First-principles data

Q: What does r2SCAN+rVV10 give for TiNb2S9 (P21/m)?
A: The volume of the unit cell (24 atoms) is 454.6 Å³ and the volume per atom is 18.94 Å³.

Q: What does r2SCAN+SOC give for tetragonal Ca-Al-In compound CaAlIn (I4/mmm, #139)?
A: The volume of the unit cell (12 atoms) is 302.0 Å³.

Task: estimate the r2SCAN meta-GGA result for trigonal rubidium rhodium chloride Rb₃RhCl₆ (P-3m1, #164).
Answer: volume of the unit cell 348.9 Å³, number of atoms in the cell 10 and volume per atom 34.89 Å³

Task: estimate the DFT (PBEsol) result for tetragonal Ba-La-Ag compound BaLa₂Ag (P4mm, #99).
Answer: cell volume V 135.9 Å³ and number of atoms in the cell 4

Q: What does MACE-MPA-0 (machine-learned potential) give for PrTiO3 (R-3c)?
A: The unit cell volume (hexagonal axes) is 370.7 Å³ and the number of atoms in the cell is 30.

Q: What does r2SCAN+rVV10 give for orthorhombic barium tantalum sulfide Ba₃Ta₂S₇ (Cmmm, #65)?
A: The volume of the unit cell (Z = 2) is 576.0 Å³ and the volume per atom is 24.00 Å³.

Q: What does DFT-LDA give for orthorhombic mercury zinc sulfide HgZnS₂ (Pmn2₁, #31)?
A: The volume of the conventional unit cell is 171.7 Å³ and the number of formula units Z is 2.

Task: estimate the r2SCAN meta-GGA result for rhombohedral Ti-Mo-Al compound Ti₂Mo₂Al (R-3m, #166).
Answer: volume of the unit cell (hexagonal axes, 15 atoms) 240.0 Å³

Task: estimate the EAM (force field) result for orthorhombic Au-Cu compound Au₃Cu₄ (Imm2, #44) (remark: doubtful: it relaxed to a cell whose proportions differ from the given one's by over 8%).
Answer: cell volume V 192.2 Å³ and number of atoms in the cell 14

Q: What does PET-OMat-S (machine-learned potential) give for hexagonal NiSe (P63/mmc)?
A: The unit-cell volume (Z = 2) is 61.57 Å³ and the volume per atom is 15.39 Å³.

Task: estimate the r2SCAN+U result for trigonal iron scandium aluminum oxide FeSc₂AlO₆ (P31m, #157).
Answer: unit-cell volume 321.0 Å³ and number of formula units Z 3

Task: estimate the r2SCAN+rVV10 result for orthorhombic magnesium tungsten nitride Mg₃WN₄ (Pmn2₁, #31).
Answer: unit-cell volume (48 atoms) 615.8 Å³

Q: What does DFT (PBEsol) give for willemite-II Si₃N₄ (I-43d, #220)?
A: The volume of the conventional unit cell is 269.3 Å³, the number of formula units Z is 4 and the volume per atom is 9.616 Å³.

Q: What does PET-OMAD-S (machine-learned potential) give for monoclinic Cu₂CdSnSe₃Te (Cm, #8)?
A: The volume of the conventional unit cell (16 atoms) is 404.6 Å³.

Task: estimate the r2SCAN meta-GGA result for hexagonal tungsten nickel phosphide WNiP₂ (P6₃/mmc, #194).
Answer: volume of the unit cell 107.4 Å³ and number of atoms in the cell 8

Q: What does PET-OMat-S (machine-learned potential) give for orthorhombic Sc-Ti-Ga-Co compound Sc₃TiGa₂Co₆ (Immm, #71)?
A: The unit cell volume is 326.1 Å³ and the number of atoms in the cell is 24.

Q: What does r2SCAN+rVV10 give for tetragonal AgIn₂AsS₂ (I-4m2, #119)?
A: The unit cell volume is 306.4 Å³ and the number of atoms in the cell is 12.

Q: What does r2SCAN meta-GGA give for rhombohedral magnesium vanadium tantalum oxide MgV₂TaO₆ (R3, #146)?
A: The conventional cell volume (hexagonal axes) is 321.7 Å³ and the number of atoms in the cell is 30.

Q: What does r2SCAN meta-GGA give for tetragonal Mn-Co-Ni compound MnCoNi₂ (P4/mmm, #123)?
A: The unit cell volume is 45.64 Å³ and the number of atoms in the cell is 4.

Q: What does DFT-LDA give for cubic W-Ir compound W₃Ir (Pm-3n, #223)?
A: The unit cell volume (8 atoms) is 121.0 Å³ and the volume per atom is 15.13 Å³.

Task: estimate the DFT (PBEsol) result for rhombohedral CdZn₃S₂Te₂ (R3m, #160).
Answer: unit cell volume (hexagonal axes, 24 atoms) 593.2 Å³

Q: What does r2SCAN meta-GGA give for rhombohedral cesium potassium yttrium hydride Cs₂KYH₆ (R-3m, #166)?
A: The unit cell volume (hexagonal axes, Z = 6) is 1418 Å³.

Task: estimate the r2SCAN meta-GGA result for monoclinic In₃Al₂Ga₂SbAs₆ (Cm, #8).
Answer: volume of the unit cell 725.1 Å³, number of atoms in the cell 28 and volume per atom 25.90 Å³

Task: estimate the DFT (PBEsol) result for monoclinic tantalum vanadium sulfide TaVS₅ (P2₁/m, #11).
Answer: unit-cell volume (14 atoms) 360.3 Å³